Simulation summary

* CdHgSe2 [R3m]: PET-OMAD-S (machine-learned potential) unit cell volume (hexagonal axes) 341.6 Å³, number of formula units Z 3